Simulation summary

Crystal; Symmetry; Case; Functional; Result
Be2Si2As3P; C2; temp. 600 K; r²SCAN; "intragranular κ_lat along the a axis (grain size 100 nm) 14 W/(m·K); b-axis lattice thermal conductivity of a single 100 nm grain 13 W/(m·K); phonon thermal conductivity in the c direction inside one 100 nm grain 13 W/(m·K)"
SnAg2TeSe2; Cmc21; substitutional Sb impurity at the Sn site (Sb_Sn); DD-RSH-CAM; "charge-state transition level (0/+1) referenced to the VBM 0.57 eV; charge-state transition level (0/+1) under the CBM 0.42 eV; charge-state transition level (−1/0) referenced to the VBM 0.61 eV; charge-state transition level (−1/0) under the CBM 0.38 eV"
CrCoNiO4; P41; -; r2SCAN+U shifted to the HSE06 gap; "E_onset (direct absorption, α = 1/μm) 3.28 eV; computed blueshift of the absorption onset from the bandgap 0.12 eV; E_onset (direct absorption, α = 10/μm) 3.67 eV; optical absorption coefficient for vertical transitions at a wavelength of 589 nm 0.00 per μm; ideal PCE at 0.5 μm absorber thickness (direct transitions only) 2.3 %"
Al4IrYGe2; R-3m; -; r²SCAN; "interband contribution to ε_2 at 0.5 eV 12; interband contribution to ε_2 at 0.75 eV 16; interband contribution to ε_2 at 1 eV 15; interband contribution to ε_2 at 1.25 eV 12; interband contribution to ε_2 at 1.5 eV 14; interband contribution to ε_2 at 2 eV 30"